compound  symmetry  system  method  remark  result
ordered CuZn2Ge0.5Si0.5  P-6m2  -  r2SCAN  -  V/N 14.7 Å^3/atom
MnCo2Al4  P4/mmm  -  r2SCAN  -  rigidity modulus 89 GPa; elastic modulus 216 GPa
Sc6SbAs2S3  C2/m  -  r2SCAN  -  electronic density of states at the Fermi level N(E_F) 0.38 per eV per atom
Ca2FeTaO6  P21/c  -  r2SCAN+U  -  formation enthalpy -3.02 eV per atom
YScO3(001) covered by NdScO3(001)  -  -  r2SCAN+rVV10 with HSE06 band edges  4f levels left out  band offset VBM(NdScO3) − VBM(YScO3) -0.17 eV; band offset CBM(NdScO3) − CBM(YScO3) -0.35 eV
Ta3Co  Pm-3n  (100) surface  r2SCAN  -  surface energy γ 2.95 J/m2
Mg2Al17  R-3m  -  r2SCAN  -  formation enthalpy 0.10 eV per atom
Ba3Ge4As6  C2/m  -  r2SCANh  -  theoretical smallest direct gap 1.46 eV; ρ 4.89 g cm⁻³; energy relative to competing phases 58 meV atom⁻¹
Lu2Hf2O5Se2  I4/mmm  -  LDA  -  theoretical E_g^dir 1.717 eV
PuSn2F8  C2/m  -  r2SCAN+rVV10 shifted to the HSE06 gap  -  static refractive index n(0) 1.82; optical permittivity ε_opt 3.30; refractive index n (λ = 589 nm) 2.01; long-wavelength birefringence 0.100; birefringence at 589 nm 0.215; direct absorption edge (α = 1 μm⁻¹) 2.15 eV
Tl2Sn2S5  C2/c  -  r2SCAN+rVV10  -  electric field gradient V_zz at Tl -9.60 ×10²¹ V/m²; EFG asymmetry (Tl) 0.75; electric field gradient V_zz at Sn -4.92 ×10²¹ V/m²; EFG asymmetry (Sn) 0.37
YMoO3  Pnma  bands: r2scan  constrained RPA (on r2SCAN's bands without spin)  -  U_cRPA (frontier d bands) 2.8 eV; on-site exchange interaction J of the frontier d bands in the constrained random-phase approximation 0.30 eV; frontier d-band interaction-to-bandwidth ratio U/W (cRPA) 1.26; interionic electron-transfer cost normalised to the hopping-induced spread of the orbitals 1.84